GaCrNbO6 (space group P42nm) | r2SCAN+U | density ρ: 5.52 g/cc
Zr0.62Nb0.38O2.19 glass | r2SCAN+rVV10 (remark: a learned potential made the glass) | density ρ: 5.140 g/cc | elastic modulus (E): 118.368 GPa | average cation CN: 6.243 | mean bond length: 2.078 angstrom | energy of formation: -3.328 eV atom⁻¹